Calculated properties

With GGA-PBE, we obtain for Co6La2Mg (I4_1/amd) a magnetic moment per formula unit of 5.88 μB.